First-principles data

At the r2SCAN+rVV10 level, ZnBeTe<sub>2</sub> (zinc beryllium telluride) (R3m, #160) shows a modulus of elasticity in shear of 31.7 GPa, an elastic modulus (E) of 80.0 GPa, a lateral contraction ratio ν of 0.26, a density of 5.42 g/cm^3, a bulk modulus B of 55.9 GPa and a universal elastic anisotropy index of 0.49.
At the r2SCAN level, PrCoGa (Pnma) shows a modulus of elasticity in shear of 44.0 GPa, an elastic modulus (E) of 109 GPa, a lateral contraction ratio ν of 0.24, a density of 7.52 g/cm^3, a bulk modulus B of 69.3 GPa and a universal elastic anisotropy index of 0.15.
At the r2SCAN level, K<sub>2</sub>Sc<sub>2</sub>As<sub>2</sub>O (I4/mmm, #139) shows a modulus of elasticity in shear of 30.0 GPa, an elastic modulus (E) of 73.2 GPa, a lateral contraction ratio ν of 0.22, a density of 3.44 g/cm^3, a bulk modulus B of 36.9 GPa and a universal elastic anisotropy index of 2.7.
According to r2SCAN, NdCuTe<sub>2</sub> (neodymium copper telluride) (P2<sub>1</sub>/c, #14) has a modulus of elasticity in shear of 27 GPa and an elastic modulus (E) of 70 GPa.
According to r2SCAN, Sc<sub>4</sub>PtC<sub>2</sub> (scandium platinum carbide) (Cmcm, #63) has a modulus of elasticity in shear of 55.3 GPa, an elastic modulus (E) of 145 GPa, a lateral contraction ratio ν of 0.31, a density of 5.86 g/cm^3, a bulk modulus B of 126 GPa and a universal elastic anisotropy index of 0.32.
At the r2SCAN level, Co<sub>2</sub>AlB<sub>2</sub> (cobalt aluminum boride) (Cmmm, #65) shows a modulus of elasticity in shear of 118 GPa and an elastic modulus (E) of 303 GPa.
At the r2SCAN+rVV10 level, MoTeSe (C2/m, #12) shows a modulus of elasticity in shear of 23 GPa and an elastic modulus (E) of 59 GPa.
According to r2SCAN+rVV10, Zn<sub>2</sub>SnSe<sub>4</sub> (zinc tin selenide) (P-42m, #111) has a modulus of elasticity in shear of 25.2 GPa, an elastic modulus (E) of 63.9 GPa, a lateral contraction ratio ν of 0.27, a density of 5.36 g/cm^3, a bulk modulus B of 46.2 GPa and a universal elastic anisotropy index of 1.2.
According to r2SCAN, Sr2Ni15Cu2 (R-3m) has a modulus of elasticity in shear of 71 GPa and an elastic modulus (E) of 182 GPa.
According to r2SCAN, Y<sub>6</sub>PtAs<sub>2</sub>Se<sub>3</sub> (C2/m, #12) has a modulus of elasticity in shear of 44.3 GPa, an elastic modulus (E) of 111 GPa, a lateral contraction ratio ν of 0.26, a density of 6.30 g/cm^3, a bulk modulus B of 76.3 GPa and a universal elastic anisotropy index of 0.66.
At the r2SCAN+rVV10 level, CoO<sub>2</sub>H (Pbcn, #60) shows a modulus of elasticity in shear of 166 GPa and an elastic modulus (E) of 413 GPa.
At the r2SCAN+rVV10 level, Sr<sub>2</sub>SnS<sub>3</sub> (strontium tin sulfide) (Immm, #71) shows a modulus of elasticity in shear of 31.7 GPa, an elastic modulus (E) of 80.0 GPa, a lateral contraction ratio ν of 0.26, a density of 4.09 g/cm^3, a bulk modulus B of 56.3 GPa and a universal elastic anisotropy index of 1.3.